Formula, Symmetry, Case, Method, Remark, Result
CrIr3, P63/mmc, +1.5% uniaxial strain along [0001], PBEsol+DMFT, -, electronic heat capacity coefficient 11.292 mJ/(mol K²)
Mg3TiAg4, P4/mmm, cell parameters taken from Mg3ScAg4, PBEsol+DMFT, -, electronic heat capacity coefficient 16.560 mJ/(mol K²)
Pb2TiBiSe6, R-3, -2% biaxial strain in the (0001) plane, PBEsol+DMFT, -, electronic heat capacity coefficient 9.34 mJ/(mol K²)
Li2CdPb, F-43m, -, DFT (r2SCAN), -, energy above hull (E_hull) 11 meV per atom; E_coh per atom 2.06 eV/atom; total density of states (TDOS) at E_F 0.11 per eV per atom; unrenormalised electronic heat capacity coefficient 1.00 mJ/(mol K²); density 6.69 g/cm3; formation energy with SOC -0.307 eV/atom
amorphous As32Te42Se26, -, -, r2SCAN+rVV10, a learned potential made the glass, phonon entropy at room temperature 5.56 k_B per atom; zero-point energy 21.8 meV per atom
Ca2Pd2P, Immm, -, DFT (r2SCAN), -, energy above hull (E_hull) 101 meV per atom; E_coh per atom 4.04 eV/atom; total density of states (TDOS) at E_F 0.20 per eV per atom; unrenormalised electronic heat capacity coefficient 2.35 mJ/(mol K²); density 5.38 g/cm3
Rb2Hg2PdCl8, C2/m, -, r2SCAN+rVV10, -, Cv (T = 50 K) 155 J/(mol K); Cv (T = 100 K) 235 J/(mol K); Cv (T = 200 K) 291 J/(mol K); Cv (T = 298 K) 308 J/(mol K); Cv (T = 600 K) 320 J/(mol K); Cv (T = 1000 K) 322 J/(mol K)
Ta16.6Sc8.3Hf5.4Si1.6O68.1 glass, -, -, r2SCAN+rVV10, a learned potential made the glass, phonon entropy at room temperature 2.32 k_B per atom; zero-point energy 72.4 meV per atom
In2GaAlP4, P-4m2, -, PET-OMAD-S (machine-learned potential), -, lowest optical phonon frequency at Γ (imaginary shown as negative) 57.94 cm⁻¹; mean coefficient of linear thermal expansion at room temperature 4.061 ×10⁻⁶ K⁻¹; Grüneisen parameter at room temperature 0.544; molar heat capacity at constant pressure and 300 K 176.88 J/(mol K); entropy (298.15 K) 229.60 J/(mol K)
Ag5Zn2Al, Pbam, -, DFT (r2SCAN), -, energy above hull (E_hull) 28 meV per atom; E_coh per atom 2.64 eV/atom; total density of states (TDOS) at E_F 0.24 per eV per atom; unrenormalised electronic heat capacity coefficient 4.48 mJ/(mol K²); density 8.98 g/cm3
Ba3CaSn2, Ibam, -, DFT (r2SCAN), -, Cv (T = 50 K) 93.6 J/(mol K); Cv (T = 100 K) 129.6 J/(mol K); Cv (T = 200 K) 144.0 J/(mol K); Cv (T = 298 K) 147.0 J/(mol K); Cv (T = 600 K) 148.8 J/(mol K); Cv (T = 1000 K) 149.4 J/(mol K)
CoNi5, P4/mmm, +0.5% biaxial strain parallel to (001), PBEsol+DMFT, -, electronic heat capacity coefficient 119.22 mJ/(mol K²)
PdTi2S4, C2/m, -, DFT (r2SCAN), -, energy above hull (E_hull) 7 meV per atom; E_coh per atom 4.92 eV/atom; total density of states (TDOS) at E_F 0.23 per eV per atom; unrenormalised electronic heat capacity coefficient 3.78 mJ/(mol K²); density 4.49 g/cm3
Rb6CaF8, Fm-3m, -, "r2SCAN, quasi-harmonic to first order, at constant pressure, with the electrons' part, if any", -, C_p(300 K) from r2SCAN 366 J/(mol K)
TaVMn2, Pmma, -, DFT (r2SCAN), -, energy above hull (E_hull) 84 meV per atom; E_coh per atom 4.87 eV/atom; total density of states (TDOS) at E_F 0.51 per eV per atom; unrenormalised electronic heat capacity coefficient 4.80 mJ/(mol K²); density 10.51 g/cm3; formation energy with SOC -0.101 eV/atom
Pr3Ni4Ge4, Immm, -, DFT (r2SCAN), -, energy above hull (E_hull) 67 meV per atom; total density of states (TDOS) at E_F 0.72 per eV per atom; unrenormalised electronic heat capacity coefficient 18.6 mJ/(mol K²); density 7.60 g/cm3
BaSb, P-62m, -, r2SCAN+rVV10, -, Cv (T = 50 K) 30.6 J/(mol K); Cv (T = 100 K) 43.4 J/(mol K); Cv (T = 200 K) 48.2 J/(mol K); Cv (T = 298 K) 49.0 J/(mol K); Cv (T = 600 K) 49.6 J/(mol K); Cv (T = 1000 K) 49.8 J/(mol K)
InNiO2, C2/m, -, PBEsol+DMFT, -, electronic heat capacity coefficient 26.424 mJ/(mol K²)
Cu2RhF6, Pnnm, -, DFT (r2SCAN), -, energy above hull (E_hull) 88 meV per atom; E_coh per atom 3.73 eV/atom; total density of states (TDOS) at E_F 0.38 per eV per atom; unrenormalised electronic heat capacity coefficient 8.10 mJ/(mol K²); density 4.95 g/cm3
Sc5Zn3, P4/mmm, -, DFT (r2SCAN), -, energy above hull (E_hull) 35 meV per atom; E_coh per atom 3.36 eV/atom; total density of states (TDOS) at E_F 0.68 per eV per atom; unrenormalised electronic heat capacity coefficient 12.88 mJ/(mol K²); density 4.32 g/cm3
RuPdAs, F-43m, -, DFT (r2SCAN), -, energy above hull (E_hull) 85 meV per atom; E_coh per atom 4.65 eV/atom; total density of states (TDOS) at E_F 0.43 per eV per atom; unrenormalised electronic heat capacity coefficient 3.03 mJ/(mol K²); density 9.89 g/cm3
Sc2Ta, C2/m, -, DFT (r2SCAN), -, energy above hull (E_hull) 119 meV per atom; E_coh per atom 5.22 eV/atom; total density of states (TDOS) at E_F 0.81 per eV per atom; unrenormalised electronic heat capacity coefficient 5.73 mJ/(mol K²); density 6.89 g/cm3; formation energy with SOC 0.114 eV/atom
Co4AuSn5, P4/mmm, -, PBEsol+DMFT, -, electronic heat capacity coefficient 40.10 mJ/(mol K²)
VSn, P6/mmm, -, PBEsol+DMFT, -, electronic heat capacity coefficient 7.356 mJ/(mol K²)